Calculated properties

Calculations on BGe2Ru2Sr [P4/mmm] with DFT-r2SCAN yield a real part ε1 of the complex permittivity for 633 nm light of 3.3 and an optical dielectric constant (imaginary part, 633 nm) of 14.

With DFT-r2SCAN, we obtain for Bi2PtS [R-3m] a real part ε1 of the complex permittivity for 633 nm light of -2.2 and an optical dielectric constant (imaginary part, 633 nm) of 26.

With DFT-r2SCAN, we obtain for AuBaGaZn2 [Imm2] a real part ε1 of the complex permittivity for 633 nm light of -14 and an optical dielectric constant (imaginary part, 633 nm) of 17.

Calculations on ScTe2Y [P-3m1] with r2SCAN+rVV10 yield a real part ε1 of the complex permittivity for 633 nm light of -0.80 and an optical dielectric constant (imaginary part, 633 nm) of 5.4.

Calculations on vacancy-ordered double perovskite I6PdRb2 with r2SCAN+rVV10 yield a real part ε1 of the complex permittivity for 633 nm light of -0.66 and an optical dielectric constant (imaginary part, 633 nm) of 2.9.

With DFT-r2SCAN, we obtain for CrRuTaV [F-43m] a real part ε1 of the complex permittivity for 633 nm light of -3.4 and an optical dielectric constant (imaginary part, 633 nm) of 35.

Calculations on BRh6Zn2 [Fm-3m] with DFT-r2SCAN yield a real part ε1 of the complex permittivity for 633 nm light of -16 and an optical dielectric constant (imaginary part, 633 nm) of 16.

Calculations on Hg3S2Se [Cmc2_1] with r2SCAN+rVV10 yield a real part ε1 of the complex permittivity for 633 nm light of 8.4 and an optical dielectric constant (imaginary part, 633 nm) of 3.2.

With DFT-r2SCAN, we obtain for B2NbNi4 [Cmmm] a real part ε1 of the complex permittivity for 633 nm light of -8.2 and an optical dielectric constant (imaginary part, 633 nm) of 25.

Calculations on PtS2Te3Y6 [C2/m] with r2SCAN+rVV10 yield a real part ε1 of the complex permittivity for 633 nm light of 2.7 and an optical dielectric constant (imaginary part, 633 nm) of 6.8.

With DFT-r2SCAN, we obtain for CSScZr [P-3m1] a real part ε1 of the complex permittivity for 633 nm light of 9.0 and an optical dielectric constant (imaginary part, 633 nm) of 9.3.

With DFT-r2SCAN, we obtain for ScRh2Ga3 [Cmcm] a real part ε1 of the complex permittivity for 633 nm light of -5.3 and an optical dielectric constant (imaginary part, 633 nm) of 15.